Computed values

Crystal; Symmetry; Functional; Remark; Result
tetragonal KNaV2N4; #129; r2SCAN+rVV10; -; total magnetic moment 0.00 μB/formula unit
orthorhombic ScMn2Al3; #47; r²SCAN; -; total magnetic moment 0.00 μB/formula unit
orthorhombic MnCo2In3; #65; GGA-PBEsol; another spin order may be lower; total magnetic moment 4.69 μB per formula unit
rhombohedral BaB2O4; #148; r²SCAN; -; net magnetic moment 0.00 μB/formula unit